First-principles data

Calculations on MnSc₆O₁₂ (space group R-3) with r2SCAN+U yield a modulus of rigidity of 91.6 GPa, a modulus of elasticity in tension of 237 GPa, a Poisson ratio (ν) of 0.29, a mass density of 4.12 g/cm^3, a B of 189 GPa and an elastic anisotropy (universal index) of 0.11.
With r2SCAN meta-GGA, we obtain for Zr2Ni2Rh4B (space group I4/mmm) a modulus of rigidity of 88.1 GPa, a modulus of elasticity in tension of 233 GPa, a Poisson ratio (ν) of 0.32, a mass density of 9.79 g/cm^3, a B of 222 GPa and an elastic anisotropy (universal index) of 0.11.